crystal  space group  method  remark  result
KNO3 phase IV  Pnma  PBEsol+D3  -  unit cell volume 300.3 Å³; number of atoms in the cell 20
intermetallic Au3Cu4  Imm2, no. 44  EAM (force field)  doubtful: it relaxed to a cell whose proportions differ from the given one's by over 8%  unit cell volume (14 atoms) 192.2 Å³